DFT results

[LDA] BaGaSi (barium gallium silicide) in P-6m2: density of states within about 0.4 eV of the Fermi energy = 0.497 states/eV per atom
[PBEsol] Zn2Au10Ga9Sb9 (zinc gold gallium antimonide) in P3, large pair separation: density of states within about 0.4 eV of the Fermi energy = 0.364 states/eV per atom
[HSE06] W-Au compound W3Au in Pm-3n: density of states within about 0.4 eV of the Fermi energy = 0.525 states/eV per atom
[r²SCAN+SOC] Mg-Ir-Al compound Mg2IrAl3 in R-3m, neutral Mg-on-Al antisite defect (Mg_Al), 24-atom supercell: density of states within about 0.4 eV of the Fermi energy = 0.316 states/eV per atom
[PBEsol] Fe7Pt2Pd5 in P4/mmm, on the lattice of Fe7Pt2Ni5: density of states within about 0.4 eV of the Fermi energy = 0.765 states/eV per atom, spin polarization P close to the Fermi level = -20.03 %, maximum site-projected spin moment = 2.664 μ_B
[LDA] MnIr3 in P4/mmm, +1.5% biaxial strain in the (110) plane (remark: not the ground state): density of states within about 0.4 eV of the Fermi energy = 1.069 states/eV per atom, maximum site-projected spin moment = 2.047 μ_B
[r2SCAN] ZrTiIr4Cu2 in P4/mmm, at 4 GPa: density of states within about 0.4 eV of the Fermi energy = 0.701 states/eV per atom
[BEEF-vdW] Ti4TaNb3C8 in C2/m: density of states within about 0.4 eV of the Fermi energy = 0.318 states/eV per atom